Calculated properties

When triclinic NaCoHP2O7 [No. 1] is calculated with r2SCAN+U, the hole effective mass at 6° from the a axis is 21 m0 and the effective hole mass 17° away from the [01−1] direction is 47 m0.